r2SCAN predicts that cubic SnTe has a unit cell volume (8 atoms) of 258.3 Å³.